{"compound": "GaBiTe", "space_group": "#8", "system": "point defect As_Te, on the 2a site, fractional coordinates 0.25, 0, 0.68", "method": "r²SCAN+rVV10 with HSE06 band edges", "transition level above valence band (0/-1) [eV]": 0.11, "transition level below conduction band (0/-1) [eV]": 1.39}
{"compound": "B1 LiH", "system": "point defect Cu_i", "method": "DFT-HSE06", "transition level above valence band (+1/0) [eV]": 3.95, "transition level below conduction band (+1/0) [eV]": 0.02}
{"compound": "BiAg2SbSe4", "space_group": "#74", "system": "point defect N_Se, 8h position, fractional coordinates 0, 0.0, 0.25", "method": "DD-RSH-CAM", "transition level above valence band (0/-1) [eV]": 0.00, "transition level below conduction band (0/-1) [eV]": 0.62}
{"compound": "NZP-type SrZr4P6O24", "system": "point defect Vac_O, on the 18f position with (x, y, z) = (0.0, 0.18, 0.09)", "method": "DD-RSH-CAM", "transition level above valence band (+2/0) [eV]": 5.09, "transition level below conduction band (+2/0) [eV]": 3.95, "transition level above valence band (0/-1) [eV]": 7.36, "transition level below conduction band (0/-1) [eV]": 1.68, "transition level above valence band (-1/-2) [eV]": 9.00}
{"compound": "CdMgTe2", "space_group": "#31", "system": "point defect Cd_i", "method": "DFT-HSE06", "remark": "further charges may be stable", "transition level above valence band (+2/+1) [eV]": 0.95, "transition level below conduction band (+2/+1) [eV]": 1.40, "transition level above valence band (+1/0) [eV]": 1.40, "transition level below conduction band (+1/0) [eV]": 0.95}
{"compound": "C-type Y2O3", "system": "point defect Vac_Y", "method": "DFT-HSE06", "remark": "the host may rearrange around v_Y(+1)", "transition level above valence band (+1/0) [eV]": 0.90, "transition level below conduction band (+1/0) [eV]": 4.76}
{"compound": "ZnCdMg2O4", "space_group": "#121", "system": "point defect F_O", "method": "r²SCAN with HSE06 band edges", "transition level above valence band (+1/0) [eV]": 2.92, "transition level below conduction band (+1/0) [eV]": 0.07}
{"compound": "CaSiB2O6", "space_group": "#148", "system": "point defect Si_B", "method": "r²SCAN with HSE06 band edges", "transition level above valence band (+1/-1) [eV]": 5.84, "transition level below conduction band (+1/-1) [eV]": 2.01}
{"compound": "Bi2BaB4O10", "space_group": "#14", "system": "point defect Vac_Ba", "method": "DD-RSH-CAM", "transition level above valence band (+2/-2) [eV]": 1.70, "transition level below conduction band (+2/-2) [eV]": 4.18}
{"compound": "AgInS2", "space_group": "Pna21", "system": "interstitial In", "method": "DFT-HSE06", "remark": "further charges may be stable", "transition level above valence band (+1/0) [eV]": 1.58, "transition level below conduction band (+1/0) [eV]": 0.02}
{"compound": "Al2MgS4", "space_group": "#62", "system": "point defect H_i", "method": "DFT-HSE06", "transition level above valence band (+1/-1) [eV]": 2.34, "transition level below conduction band (+1/-1) [eV]": 1.72}
{"compound": "spinel MgEr2Se4", "system": "point defect Vac_Er", "method": "r²SCAN+rVV10 with HSE06 band edges", "remark": "further charges may be stable; 4f levels left out", "transition level above valence band (+3/+2) [eV]": 0.23, "transition level below conduction band (+3/+2) [eV]": 1.95, "transition level above valence band (+2/+1) [eV]": 0.46, "transition level below conduction band (+2/+1) [eV]": 1.72, "transition level above valence band (+1/-2) [eV]": 0.86, "transition level below conduction band (+1/-2) [eV]": 1.32}
{"compound": "frankdicksonite (BaF2)", "system": "point defect H_i", "method": "r²SCAN with HSE06 band edges", "transition level above valence band (+1/-1) [eV]": 5.61, "transition level below conduction band (+1/-1) [eV]": 3.16}
{"compound": "Ga4Sr3O9", "space_group": "#2", "system": "point defect Mg_Ga, crystallographic site 2i, (x, y, z) = (0.39, 0.17, 0.8)", "method": "r²SCAN with HSE06 band edges", "transition level above valence band (0/-1) [eV]": 1.53, "transition level below conduction band (0/-1) [eV]": 3.10}
{"compound": "ZnSeO3", "space_group": "Pnma", "system": "Co on Zn's site", "method": "r²SCAN with HSE06 band edges", "transition level above valence band (+2/+1) [eV]": 0.36, "transition level below conduction band (+2/+1) [eV]": 4.81, "transition level above valence band (+1/0) [eV]": 1.07, "transition level below conduction band (+1/0) [eV]": 4.10, "transition level above valence band (0/-1) [eV]": 3.80, "transition level below conduction band (0/-1) [eV]": 1.37}
{"compound": "gamma-InSe", "system": "point defect P_Se, on the 3a site, fractional coordinates 0, 0, 0.28", "method": "r²SCAN+rVV10 with HSE06 band edges", "transition level above valence band (0/-1) [eV]": 0.05, "transition level below conduction band (0/-1) [eV]": 1.09}